Simulation summary

According to r2SCAN+rVV10 and r2SCAN, La2GeI2 in P-3m1, no. 164 has an electron Frohlich coupling of 0.974, an electron polaron binding of 20 meV, an electron polaron mass of 0.46 m_e and a mean longitudinal polar phonon of 20 meV.

At the r2SCAN meta-GGA level, a (10-10) slab of YAu2Ga in P6_3/mmc, no. 194 (terminated by 2 Ga over YAu2) shows a work function of 4.53 eV.

At the r2SCAN+U level, Lu2Co(SO4)2(TeO3)2 in P-1 shows a highest phonon frequency of 1209 cm-1, a highest longitudinal phonon frequency at gamma of 1208 cm-1, a mean phonon frequency of 426 cm-1, a Debye temperature of the mean phonon frequency of 817 K, a widest phonon gap of 215 cm-1 and a zero point energy of 79.2 meV/atom.

According to r2SCAN meta-GGA, 4H-Ag in P6_3/mmc, no. 194 has a plasma energy of 9.2 eV, a root mean square Fermi speed of 1.45 ×10⁶ m/s, a coupling weighted logarithmic mean phonon energy of 12 meV, a coupling weighted root mean square phonon energy of 13 meV, a lambda times mean square phonon energy of 26 meV² and a phonon energy below which half of lambda lies of 13 meV. Measurements on Ag (Fm-3m) find a plasma energy of 9.1 eV (300 K, infrared Drude fit).